| formula | space group | functional | result |
|---|---|---|---|
| Co4Ir2MoTa | Amm2 | SevenNet-0 (machine-learned potential) | unit-cell volume (16 atoms) 209.0 Å³; volume per atom 13.06 Å³ |
| Cs4NaAgTa2S8 | F222 | MACE-MPA-0 (machine-learned potential) | unit-cell volume (Z = 4) 2284 Å³; volume per atom 35.68 Å³ |
| MAX-phase niobium germanium carbide | - | vdW-DF2 | unit-cell volume (Z = 2) 123.6 Å³ |
| FeTlS2 | C2/m | r2SCAN | unit-cell volume 392.6 Å³; number of atoms in the cell 16 |
| titanium (Ti) | Im-3m | spline MEAM (force field) | unit-cell volume 35.02 Å³; number of atoms in the cell 2 |
| Y2Sr2O5 | P4/mmm | HSE06 | unit-cell volume 151.3 Å³; number of atoms in the cell 9 |
| tellurium dioxide (TeO2) | P42/mbc | r2SCAN+D3(BJ) | unit-cell volume (24 atoms) 388.5 Å³ |
| Zn2Ag4Ge | Cmmm | PBEsol | unit-cell volume (Z = 2) 235.4 Å³; volume per atom 16.81 Å³ |
| Ni7CdBi16O48 | C2/m | r2SCAN+U | unit-cell volume 1839 Å³; number of formula units Z 2; volume per atom 12.77 Å³ |
| NbCuO3F | P-1 | r2SCAN+U | unit-cell volume (Z = 2) 150.0 Å³ |
| RhCo | P-6m2 | PBE | unit-cell volume 25.73 Å³; number of formula units Z 1 |
| Ag3LiY2Ba2 | I4mm | HSE06 | unit-cell volume (16 atoms) 474.1 Å³ |
| CaGeTe2 | P4/mmm | PET-MAD-S 1.6 (machine-learned potential) | unit-cell volume 120.1 Å³; number of atoms in the cell 4 |
| MoW2Mn6Si3 | C2/m | PET-OMat-S (machine-learned potential) | unit-cell volume (Z = 2) 292.4 Å³ |
| AgCoMg2 | P4/mmm | PET-OMAD-S (machine-learned potential) | unit-cell volume 61.46 Å³; number of formula units Z 1 |
| Li2FeW2O8 | P-1 | r2SCAN+U | unit-cell volume (13 atoms) 138.3 Å³ |